We ran HSE06 hybrid DFT on monoclinic PdCl3 [C2/c] and found that its calculated least direct gap is 1.43 eV. We ran HSE06 hybrid DFT on monoclinic Na2SbAsSe4 [C2] and found that its calculated least direct gap is 1.15 eV. When tetragonal CaPdF4 [I4/mcm] is calculated with HSE06 hybrid DFT, the calculated least direct gap is 3.49 eV, the density is 4.51 g/cm³ and the energy above competing phases is -9 meV/atom. In experiments on CaPdF4 (I4/mcm), the density is 4.59 g/cm³ (KBrF4 type, pycnometry). We ran r2SCAN meta-GGA on KNaMg2F6 [Amm2] and found that its calculated least direct gap is 7.75 eV. We ran r2SCAN+U+rVV10 on MnMo2I8 [C2/m] and found that its calculated least direct gap is 1.60 eV. We ran r2SCAN meta-GGA on tetragonal Na4NiO4 [P4_2/nmc] and found that its calculated least direct gap is 0.77 eV. We ran HSE06 hybrid DFT on cubic Au2Se [Pn-3m] and found that its calculated least direct gap is 2.81 eV. When NbReO4Cl4 [Cm] is calculated with HSE06+D3, the calculated least direct gap is 2.94 eV and the density is 3.93 g/cm³. When rhombohedral Be10Al2C5N2 [R3m] is calculated with r2SCAN meta-GGA, the calculated least direct gap is 2.83 eV. We ran HSE06 hybrid DFT on alpha-TiNBr [Pmmn] and found that its calculated least direct gap is 1.60 eV. When La3Cu3Sb4 [I-43d] is calculated with r2SCAN meta-GGA, the calculated least direct gap is 0.43 eV. When orthorhombic Ag2InS2I [Pnma] is calculated with r2SCAN+rVV10, the calculated least direct gap is 0.70 eV. We ran HSE06 hybrid DFT on BaGe2 [P63mc] and found that its calculated least direct gap is 0.75 eV. When BaGe2 (orthorhombic, Pnma) is measured, the band gap is 1.0 eV. When rhombohedral RhO(OH) [R3m] is calculated with r2SCAN+rVV10, the calculated least direct gap is 1.87 eV. When Cs2SnGe3O9 [P63/m] is calculated with HSE06 hybrid DFT, the calculated least direct gap is 4.98 eV. We ran HSEsol on orthorhombic RbBiHf2O6 [Amm2] and found that its calculated least direct gap is 5.51 eV, its density is 8.86 g/cm³ and its energy above competing phases is 12 meV/atom.